| crystal | space group | method | result |
|---|---|---|---|
| Cu8Ge3 | C2/m | DFT (r2SCAN) | electronic density of states at the Fermi level N(EF) 0.31 per eV per atom |
| RaCd2Bi2 | P-3m1, No. 164 | PET-MAD-S 1.6 (machine-learned potential) | lowest ω_opt(Γ) (< 0 if imaginary) 36.99 cm^-1 |
| Ti3VGa2 | Cmmm, No. 65 | DFT (r2SCAN) | C11 185 GPa; C12 80.0 GPa; C13 106 GPa; C22 199 GPa; C23 79.6 GPa; C33 150 GPa |
| Nb4CoRu5 | C2/m | DFT (r2SCAN) | C44 103 GPa; C55 92.3 GPa; C66 97.6 GPa; C15 14.7 GPa; C25 11.1 GPa; C35 -29.5 GPa |